{"formula": "Li2TaNbO6", "sg": "Fm-3m", "xc": "LAK", "unit cell volume (40 atoms) [Å³]": 494.9}
{"formula": "C28H24Cd2N6O12", "sg": "P-1", "xc": "r²SCAN+rVV10", "conventional cell volume [Å³]": 689.0, "number of atoms in the cell": 72}
{"formula": "InAu", "sg": "Imma", "xc": "vdW-DF-C09", "unit cell volume [Å³]": 163.9, "number of atoms in the cell": 8, "volume per atom [Å³]": 20.49}
{"formula": "Ga2Al2N3As", "sg": "Cm", "xc": "HISS", "unit-cell volume [Å³]": 210.0, "number of formula units Z": 2}
{"formula": "L12 tantalum trialuminide", "xc": "DFT (PBEsol)", "unit cell volume [Å³]": 62.49, "number of atoms in the cell": 4}
{"formula": "lanthanum fluorosulfide", "sg": "P-6m2", "xc": "DFT (r2SCAN)", "volume of the unit cell (Z = 1) [Å³]": 59.54}
{"formula": "Zn3CdS3Te", "sg": "P3m1", "xc": "hybrid DFT (HSE06)", "unit cell volume [Å³]": 188.1, "number of atoms in the cell": 8}
{"formula": "hexagonal diamond silicon", "sg": "P63/mmc", "xc": "revPBE", "unit cell volume [Å³]": 82.64, "number of atoms in the cell": 4}
{"formula": "RhO2", "sg": "P42/mnm", "xc": "DFT-LDA", "unit cell volume [Å³]": 59.98, "number of atoms in the cell": 6}
{"formula": "AgAs3O6", "sg": "P2/m", "xc": "MS-B86bl", "volume of the unit cell [Å³]": 140.6, "number of atoms in the cell": 10}
{"formula": "TiHfSr2O6", "sg": "P4/mmm", "xc": "DFT (PBEsol)", "cell volume V (10 atoms) [Å³]": 127.8, "volume per atom [Å³]": 12.78}
{"formula": "SnLaAl", "sg": "I4/mmm", "xc": "SevenNet-0 (machine-learned potential)", "cell volume V (Z = 4) [Å³]": 320.5}